We ran HSE06 on TaCo3Si5 (I-4m2) and found that its volume is 13.2 Å³ per atom. We ran HSE06 on CuAu-type As2GaIn (uniaxial strain ε = +1% along [001]) and found that its volume is 25.6 Å³ per atom. When BiCaPd3 (#74) is calculated with r²SCAN, the volume is 20.5 Å³ per atom. We ran r²SCAN on BaF4GeO (#57) and found that its volume is 13.5 Å³ per atom.